Simulation summary

Sn2PbSeTe2 [P3m1] | DFT (PBE) | conventional cell volume (6 atoms): 193.5 Å³
Fe-Co-Ni-Pd compound Fe<sub>6</sub>Co<sub>2</sub>NiPd<sub>3</sub> [C2/m] | PET-OMat-S (machine-learned potential) | cell volume V: 303.4 Å³ | number of formula units Z: 2
lithium silver hafnium selenide (LiAg<sub>3</sub>HfSe<sub>4</sub>) [P-43m] | DFT (PBEsol) | unit cell volume (Z = 1): 226.5 Å³
NaLaNiCuAs2 [P-6m2] | HSE06 hybrid DFT | cell volume (12 atoms): 245.0 Å³